DFT results

At the r2SCAN level, Cr₄GaSnN₂ (space group P6̄m2) shows a formation energy of -0.33 eV per atom.
According to PBE, tetragonal BaO₂ has a formation energy of -1.88 eV per atom. Experimentally, it has a formation enthalpy of -629.7 kJ/mol (298 K).
At the r2SCAN+SOC level, BaCdCuAs₂ (space group I4̄m2) shows a formation energy of -0.61 eV per atom.
According to r2SCAN, Sc₈As₃NS₃ (space group R3̄m) has a formation energy of -1.70 eV per atom.
According to r2SCAN+U+rVV10, MnI₃ (space group C2/m) has a formation energy of -0.53 eV per atom.
According to TM, Be₂TeO (space group Cmmm) has a formation energy of -1.12 eV per atom.
At the MS2 level, wurtz-stannite AgCd₂GaS₄ shows a formation energy of -0.57 eV per atom.
At the r2SCAN+rVV10 level, a random mixed crystal of In₀.₇₅₆Al₀.₂₄₄As (space group F4̄3m) shows a formation energy of -0.41 eV per atom.